| Crystal | Case | Theory | Average lateral strain [%] |
|---|---|---|---|
| α-PbO | uniaxially strained by +1% along [110] | r²SCAN+rVV10 | -0.402 |